Task: estimate the r²SCAN result for CsYCdF₆ [Imma].
Answer: cell volume V 764.3 Å³, number of formula units Z 4 and volume per atom 21.23 Å³

Task: estimate the PET-OMat-S (machine-learned potential) result for mitrofanovite Pt₃Te₄.
Answer: unit cell volume (hexagonal axes, Z = 3) 521.6 Å³

Task: estimate the PET-MAD-S 1.6 (machine-learned potential) result for La₂PtAuGe₄ [P1̄].
Answer: volume of the conventional unit cell 347.5 Å³ and number of formula units Z 2

Q: What does r²SCAN give for HfRu₃C [Pm3̄m]?
A: The cell volume V is 66.90 Å³ and the number of formula units Z is 1.

Task: estimate the PET-OMat-S (machine-learned potential) result for rubidium fluorosulfite (RbSO₂F) [P2₁/m].
Answer: volume of the unit cell 209.3 Å³ and number of atoms in the cell 10

Q: What does GGA-PBE give for Ni [Fm-3m]?
A: The unit cell volume is 44.11 Å³ and the number of atoms in the cell is 4.

Task: estimate the r²SCAN result for LaBiAl₂O₆ [Cmc2₁].
Answer: unit cell volume (40 atoms) 438.4 Å³

Task: estimate the MACE-MPA-0 (machine-learned potential) result for AlB₂N₃ [Imm2].
Answer: volume of the conventional unit cell 87.70 Å³, number of formula units Z 2 and volume per atom 7.308 Å³

Q: What does PBE+D3 give for willemite-II silicon nitride?
A: The unit cell volume (28 atoms) is 271.2 Å³.

Q: What does r²SCAN give for TiMo₇ [P4/mmm]?
A: The volume of the conventional unit cell is 124.8 Å³ and the number of atoms in the cell is 8.

Q: What does PET-MAD-S 1.6 (machine-learned potential) give for Li3TeF [Pm-3m]?
A: The unit cell volume is 73.94 Å³, the number of atoms in the cell is 5 and the volume per atom is 14.79 Å³.

Task: estimate the MACE-MPA-0 (machine-learned potential) result for ilmenite-type zinc metagermanate [R3̄].
Answer: unit cell volume (hexagonal axes) 310.0 Å³ and number of formula units Z 6

Q: What does DFT-LDA give for Ti₂PtNiAl₂ [P6̄m2]?
A: The unit cell volume (Z = 1) is 83.45 Å³ and the volume per atom is 13.91 Å³.

Q: What does r²SCAN give for Ba₃GaAlSn₂ [Imm2]?
A: The conventional cell volume (14 atoms) is 497.8 Å³.

Q: What does MACE-MPA-0 (machine-learned potential) give for NaBi₂ [Fd3̄m]?
A: The cell volume is 818.8 Å³ and the number of atoms in the cell is 24.

Q: What does PET-MAD-S 1.6 (machine-learned potential) give for fcc thorium?
A: The unit cell volume (4 atoms) is 122.8 Å³.

Task: estimate the r²SCAN result for Sc₆AsTe₃S₂ [C2/m].
Answer: unit cell volume (24 atoms) 524.2 Å³ and volume per atom 21.84 Å³

Task: estimate the MACE-MPA-0 (machine-learned potential) result for Y₂Sc₄AlInN₈ [Fmmm].
Answer: unit cell volume 777.8 Å³ and number of formula units Z 4

Task: estimate the PET-MAD-S 1.6+D3(BJ) (machine-learned potential) result for SrAg₂TeS [Cmcm].
Answer: volume of the unit cell (Z = 4) 503.0 Å³

Task: estimate the GGA-PBE result for Ni4B3 [Pnma].
Answer: cell volume V (Z = 4) 236.0 Å³ and volume per atom 8.430 Å³

Task: estimate the PET-MAD-S 1.6 (machine-learned potential) result for ordered CdS₀.₈Se₀.₂ [Imm2].
Answer: volume of the unit cell (20 atoms) 520.1 Å³ and volume per atom 26.01 Å³

Task: estimate the GGA-PBEsol result for ScMn₂AlC [P4/mmm].
Answer: conventional cell volume (5 atoms) 63.18 Å³

Q: What does GGA-PBEsol give for Fe₇Pb₇F₃₄ [C2/m] (remark: not the ground state)?
A: The conventional cell volume (96 atoms) is 1372 Å³.

Task: estimate the SevenNet-0 (machine-learned potential) result for MgB₂TiO₆ [R3̄].
Answer: volume of the unit cell (hexagonal axes, Z = 3) 281.7 Å³

Q: What does r²SCAN give for TiCrC₂ [R3̄m]?
A: The conventional cell volume (hexagonal axes) is 110.0 Å³ and the number of atoms in the cell is 12.

Q: What does r²SCAN give for LiCu3HfTe4 [P-43m]?
A: The unit-cell volume (9 atoms) is 234.1 Å³.

Q: What does rVV10 give for zirconium diselenide (ZrSe₂) [R3̄m]?
A: The volume of the conventional unit cell (hexagonal axes, 9 atoms) is 240.8 Å³.

Task: estimate the rVV10 result for MnCoNi2B2 [Fmm2].
Answer: unit cell volume 215.3 Å³, number of atoms in the cell 24 and volume per atom 8.973 Å³

Task: estimate the r2SCAN+rVV10 result for AgInHfS₄ [P4₁22].
Answer: unit cell volume 628.3 Å³ and number of atoms in the cell 28

Q: What does r²SCAN give for ScHfSnN [P6̄m2]?
A: The cell volume V is 133.4 Å³, the number of atoms in the cell is 8 and the volume per atom is 16.68 Å³.

Q: What does GGA-PBEsol give for Y₂Sc₂AlN₅ [Immm]?
A: The unit-cell volume (20 atoms) is 241.1 Å³ and the volume per atom is 12.06 Å³.

Task: estimate the r²SCAN result for In₃N [Cmc2₁].
Answer: unit cell volume (Z = 4) 348.6 Å³ and volume per atom 21.79 Å³